DFT results

## MgTaSbO6 (P-421m)
r²SCAN+rVV10 results
cell volume V: 202.9 Å³
number of formula units Z: 2
volume per atom: 11.27 Å³

## cubic double perovskite Sr2CrNbO6
r²SCAN+rVV10 results
unit cell volume (40 atoms): 485.6 Å³

## Y2Pt3 (C2/m)
r²SCAN results
volume of the unit cell (Z = 4): 408.0 Å³

## CdBeTe2 (I-42d)
r²SCAN+rVV10 results
volume of the conventional unit cell (16 atoms): 444.0 Å³

## B3 beryllium sulphide
RPBE results
unit cell volume: 118.9 Å³
number of atoms in the cell: 8

## ScZn3GaSe6 (R3m)
LDA results
volume of the conventional unit cell (hexagonal axes): 739.4 Å³
number of formula units Z: 3

## rock-salt SrSe (Fm-3m)
WC results
unit cell volume: 237.9 Å³
number of formula units Z: 4

## Ti3Rh (Fm-3m)
HSE06 results
remark: not the ground state; doubtful: the cells may be in different spin or electronic states, so their differences needn't come from the stated change
unit-cell volume (Z = 4): 251.1 Å³
volume per atom: 15.69 Å³